Calculated properties

Q: What does DFT (r2SCAN) give for barium lanthanum copper telluride (BaLaCuTe3) in Cmcm?
A: The high-frequency dielectric constant ε∞ (r2SCAN) is 7.62.

Q: What does DFT (r2SCAN) give for CuSi4P3 in Cm?
A: The high-frequency dielectric constant ε∞ (r2SCAN) is 13.60.

Q: What does DFT (r2SCAN) give for Mg18GeSe6S13 in R-3?
A: The high-frequency dielectric constant ε∞ (r2SCAN) is 5.72.

Q: What does DFT (r2SCAN) give for rubidium bismuth oxide (RbBiO2) in C2/c?
A: The high-frequency dielectric constant ε∞ (r2SCAN) is 3.70.